When MgIr2 [Fd-3m] is calculated with r²SCAN, the magnetic moment is 0.46 μB per formula unit.